{"compound": "SrPdCd2", "space_group": "Cmcm", "method": "DFT-PBEsol", "volumetric mass density [g/cm3]": 7.49, "Fermi-level density of states [per eV per atom]": 0.56}
{"compound": "Na2CaPt", "space_group": "No. 63", "method": "DFT-r2SCAN", "volumetric mass density [g/cm3]": 3.88, "energy relative to competing phases [meV atom⁻¹]": 59, "cohesive energy per atom [eV per atom]": 2.91, "Fermi-level density of states [per eV per atom]": 0.34}